Simulation summary

HSE06 run on NaAsS2 (C2/c, No. 15) finished: cell volume V = 364.8 Å³, number of atoms in the cell = 16, volume per atom = 22.80 Å³
MACE-MPA-0 (machine-learned potential) run on Mg4ZrAg (P4/mmm, No. 123) finished: cell volume V (Z = 1) = 126.2 Å³
r2SCAN+rVV10 run on K6HgSe4 (P63mc) finished: cell volume = 723.6 Å³, number of formula units Z = 2, volume per atom = 32.89 Å³
PBE+U run on KTbCo2F8 (I422) finished: unit cell volume (Z = 2) = 352.6 Å³, volume per atom = 14.69 Å³